Mn₃B₄ (space group Immm, orthorhombic) (j: 0.82, double counting: fixed, bands: r2scan, kelvin: 600) was studied in r2SCAN+DMFT at 600 K with J = 0.82 eV and a fixed double counting, where its magnetic-ion PDOS normalized to the total DOS at the poorer DMFT gap edge (0 when the gap is absent or determined by a wide band) equals 0.00 %.
Ti₆ZnSn (space group P6̄m2, hexagonal) (double counting: fixed, bands: r2scan, kelvin: 600) was studied in r2SCAN+DMFT at 600 K with a fixed double counting, where its magnetic-ion PDOS normalized to the total DOS at the poorer DMFT gap edge (0 when the gap is absent or determined by a wide band) equals 0.00 %.
CoNi₅ (space group P6̄2m, hexagonal) (double counting: fixed, bands: r2scan, kelvin: 600) was studied in r2SCAN+DMFT at 600 K with a fixed double counting, where its magnetic-ion PDOS normalized to the total DOS at the poorer DMFT gap edge (0 when the gap is absent or determined by a wide band) equals 0.00 % and its mean long-time local moment on cobalt in dynamical mean-field theory equals 1.13 Bohr magnetons.
Within r2SCAN+DMFT at 600 K with a fixed double counting, CdTi₂Se₄ (space group Fd3̄m, cubic) (double counting: fixed, bands: r2scan, kelvin: 600) is found to have a magnetic-ion PDOS normalized to the total DOS at the poorer DMFT gap edge (0 when the gap is absent or determined by a wide band) of 0.00 %.
Within PBEsol+DMFT at 600 K with a fixed double counting, D019 Fe3Ge (space group P63/mmc) is found to have a magnetic-ion PDOS normalized to the total DOS at the poorer DMFT gap edge (0 when the gap is absent or determined by a wide band) of 0.00 % and a mean long-time local moment on iron in dynamical mean-field theory of 1.58 Bohr magnetons.
Within PBEsol+DMFT at 600 K, Li₅Fe₃O₈ (space group C222, orthorhombic) (double counting: following, bands: pbesol, kelvin: 600) is found to have a magnetic-ion PDOS normalized to the total DOS at the poorer DMFT gap edge (0 when the gap is absent or determined by a wide band) of 3 %.
Within r2SCAN+DMFT at 600 K with a fixed double counting, YMn6Ge6 (space group P6/mmm) is found to have a magnetic-ion PDOS normalized to the total DOS at the poorer DMFT gap edge (0 when the gap is absent or determined by a wide band) of 0.00 % and a mean long-time local moment on manganese in dynamical mean-field theory of 1.80 Bohr magnetons.
Co₃Cu₃H₂ (space group P3̄m1, trigonal) (double counting: fixed, bands: pbesol, kelvin: 600) was studied in PBEsol+DMFT at 600 K with a fixed double counting, where its magnetic-ion PDOS normalized to the total DOS at the poorer DMFT gap edge (0 when the gap is absent or determined by a wide band) equals 0.00 %.
Cu₄Nb₃WO₁₂ (space group R3̄, rhombohedral) (double counting: following, bands: pbesol, kelvin: 600) was studied in PBEsol+DMFT at 600 K, where its magnetic-ion PDOS normalized to the total DOS at the poorer DMFT gap edge (0 when the gap is absent or determined by a wide band) equals 0.00 %.
ZrTiC (space group Imma) (double counting: fixed, bands: r2scan, kelvin: 600) was studied in r2SCAN+DMFT at 600 K with a fixed double counting, where its magnetic-ion PDOS normalized to the total DOS at the poorer DMFT gap edge (0 when the gap is absent or determined by a wide band) equals 0.00 %.
MgFeRuSi (space group F-43m) (double counting: fixed, bands: r2scan, kelvin: 600) was studied in r2SCAN+DMFT at 600 K with a fixed double counting, where its magnetic-ion PDOS normalized to the total DOS at the poorer DMFT gap edge (0 when the gap is absent or determined by a wide band) equals 0.00 %.
Within PBEsol+DMFT at 600 K with a fixed double counting, Cr₆Ga₂GeCN₂ (space group R3̄m, rhombohedral) is found to have a magnetic-ion PDOS normalized to the total DOS at the poorer DMFT gap edge (0 when the gap is absent or determined by a wide band) of 0.00 %.
Within r2SCAN+DMFT at 600 K with a fixed double counting, La₂Rh₃Bi₂ (space group I2₁3, cubic) is found to have a magnetic-ion PDOS normalized to the total DOS at the poorer DMFT gap edge (0 when the gap is absent or determined by a wide band) of 0.00 %.
MnGa₄ (space group Im3̄m, cubic) (double counting: fixed, kelvin: 600) was studied in r2SCAN+DMFT at 600 K with a fixed double counting, where its magnetic-ion PDOS normalized to the total DOS at the poorer DMFT gap edge (0 when the gap is absent or determined by a wide band) equals 0.00 %.
Within r2SCAN+DMFT at 600 K with a fixed double counting, Co₁₂Rh₁₃H₇ (space group R3̄m, rhombohedral) (double counting: fixed, bands: r2scan, kelvin: 600) is found to have a magnetic-ion PDOS normalized to the total DOS at the poorer DMFT gap edge (0 when the gap is absent or determined by a wide band) of 0.00 %.
Ti4Ni2C (space group Fd-3m) (double counting: fixed, bands: pbesol, kelvin: 600) was studied in PBEsol+DMFT at 600 K with a fixed double counting, where its magnetic-ion PDOS normalized to the total DOS at the poorer DMFT gap edge (0 when the gap is absent or determined by a wide band) equals 0.00 %.
Within PBEsol+DMFT at 600 K with a fixed double counting, C36 Laves phase TiCo₂ is found to have a magnetic-ion PDOS normalized to the total DOS at the poorer DMFT gap edge (0 when the gap is absent or determined by a wide band) of 0.00 %.
tetragonal Fe₃B (space group I4̄, tetragonal) was studied in PBEsol+DMFT at 600 K with a fixed double counting, where its magnetic-ion PDOS normalized to the total DOS at the poorer DMFT gap edge (0 when the gap is absent or determined by a wide band) equals 0.00 % and its mean long-time local moment on iron in dynamical mean-field theory equals 1.07 Bohr magnetons.
Within PBEsol+DMFT at 600 K with a fixed double counting, Co₇Si (space group Fm3̄m, cubic) is found to have a magnetic-ion PDOS normalized to the total DOS at the poorer DMFT gap edge (0 when the gap is absent or determined by a wide band) of 0.00 %.
Within r2SCAN+DMFT at 600 K with a fixed double counting, Ta₅Mo₁₁ (space group P4/mmm, tetragonal) (double counting: fixed, bands: r2scan, kelvin: 600) is found to have a magnetic-ion PDOS normalized to the total DOS at the poorer DMFT gap edge (0 when the gap is absent or determined by a wide band) of 0.00 %.
Within PBEsol+DMFT at 600 K with a fixed double counting, MnPtSi₂ (space group P2₁/m, monoclinic) (double counting: fixed, bands: pbesol, kelvin: 600) is found to have a magnetic-ion PDOS normalized to the total DOS at the poorer DMFT gap edge (0 when the gap is absent or determined by a wide band) of 0.00 %.
Within r2SCAN+DMFT at 600 K with a fixed double counting, B2 FeRh (space group Pm3̄m, cubic) is found to have a magnetic-ion PDOS normalized to the total DOS at the poorer DMFT gap edge (0 when the gap is absent or determined by a wide band) of 0.00 % and a mean long-time local moment on iron in dynamical mean-field theory of 2.79 Bohr magnetons.
Within r2SCAN+DMFT at 600 K, Sr₅Ti₅O₁₃ (space group P4/m, tetragonal) (double counting: following, bands: r2scan, kelvin: 600) is found to have a magnetic-ion PDOS normalized to the total DOS at the poorer DMFT gap edge (0 when the gap is absent or determined by a wide band) of 0.00 %.
BaNdV2O6 (space group P4/mmm) (double counting: following, bands: r2scan, kelvin: 600) was studied in r2SCAN+DMFT at 600 K (remark: 4f levels left out), where its magnetic-ion PDOS normalized to the total DOS at the poorer DMFT gap edge (0 when the gap is absent or determined by a wide band) equals 0.00 %.